AlNaS4Si (#82); LDA; largest longitudinal piezoelectric stress coefficient: 0.46 C/m²; largest longitudinal piezoelectric strain coefficient: 18.9 pC/N; largest longitudinal piezoelectric voltage coefficient: 217.4 mV m/N; largest piezoelectric shear coefficient: 78.4 pC/N; hydrostatic piezoelectric coefficient: 0.0 pC/N; largest coupling of a longitudinal thickness vibration: 5.4 %
SrSnP2Se6 (P21); r²SCAN+rVV10; largest longitudinal piezoelectric stress coefficient: 0.98 C/m²; largest longitudinal piezoelectric strain coefficient: 25.5 pC/N; largest longitudinal piezoelectric voltage coefficient: 109.4 mV m/N; largest piezoelectric shear coefficient: 20.3 pC/N; hydrostatic piezoelectric coefficient: 31.9 pC/N; largest coupling of a longitudinal thickness vibration: 12.1 %
NaBaCoH6 (F-43m); PBEsol; largest longitudinal piezoelectric stress coefficient: 0.48 C/m²; largest longitudinal piezoelectric strain coefficient: 16.7 pC/N; largest longitudinal piezoelectric voltage coefficient: 168.6 mV m/N; largest piezoelectric shear coefficient: 29.0 pC/N; hydrostatic piezoelectric coefficient: 0.0 pC/N; largest coupling of a longitudinal thickness vibration: 4.4 %
Li2CaSiO4 (I-42m); PBEsol; largest longitudinal piezoelectric stress coefficient: 0.94 C/m²; largest longitudinal piezoelectric strain coefficient: 8.5 pC/N; largest longitudinal piezoelectric voltage coefficient: 83.9 mV m/N; largest piezoelectric shear coefficient: 30.4 pC/N; hydrostatic piezoelectric coefficient: 0.0 pC/N; largest coupling of a longitudinal thickness vibration: 5.3 %
LiSbF4 (lithium tetrafluoroantimonate(III)) (#4); PBEsol; largest longitudinal piezoelectric stress coefficient: 1.07 C/m²; largest coupling of a longitudinal thickness vibration: 28.8 %; largest coupling of a shear thickness vibration: 17.6 %; largest transverse coefficient e31,f of a clamped film: 0.51 C/m²; largest harvesting figure e31,f²/ε: 3.1 GPa
Cs4F10Pb3 (#7); r²SCAN; largest longitudinal piezoelectric stress coefficient: 0.62 C/m²; largest longitudinal piezoelectric strain coefficient: 36.1 pC/N; largest longitudinal piezoelectric voltage coefficient: 246.9 mV m/N; largest piezoelectric shear coefficient: 76.5 pC/N; hydrostatic piezoelectric coefficient: 4.5 pC/N; largest coupling of a longitudinal thickness vibration: 7.4 %